{"compound": "Ca2LaTaO6", "space_group": "Pc", "method": "r2SCAN", "hole mass (at 5° from [10−1]) [m_e]": 3.3, "hole mass (along b) [m_e]": 4.6, "hole mass (at 25° from the normal to the bc plane) [m_e]": 9.5}
{"compound": "monoclinic CeMgN3Tc", "space_group": "P21/m", "method": "r2SCAN", "hole mass (along b) [m_e]": 1.0, "hole mass (at 19° from c) [m_e]": 4.0, "hole mass (at 19° from the normal to the bc plane) [m_e]": 6.2}
{"compound": "monoclinic CrNpSe4", "space_group": "P2/m", "method": "r2SCAN+rVV10", "hole mass (along b) [m_e]": 1.3}
{"compound": "monoclinic AsK2NaO4", "space_group": "P21/m", "method": "r2SCAN", "hole mass (along b) [m_e]": 2.5, "hole mass (at 5° from [101]) [m_e]": 9.5, "hole mass (at 19° from [10−1]) [m_e]": 23}
{"compound": "CsLaGeI6", "space_group": "P312", "method": "r2SCAN+rVV10", "hole mass (in the ab plane) [m_e]": 5.2, "hole mass (along c) [m_e]": 6.0}
{"compound": "Rb2CoPt2Se4", "space_group": "C2/m", "method": "r2SCAN+rVV10", "hole mass (along c) [m_e]": 5.0, "hole mass (normal to the bc plane) [m_e]": 30}
{"compound": "triclinic Ag2AsInSe4", "space_group": "P1", "method": "r2SCAN+rVV10", "hole mass (at 4° from a) [m_e]": 0.26, "hole mass (at 13° from the normal to the ab plane) [m_e]": 0.87, "hole mass (at 5° from the normal to the ac plane) [m_e]": 1.4}
{"compound": "triclinic boracic acid", "method": "r2SCAN+rVV10", "hole mass (at 17° from [111]) [m_e]": 7.3, "hole mass (at 10° from [1−10]) [m_e]": 11, "hole mass (at 13° from [10−1]) [m_e]": 13}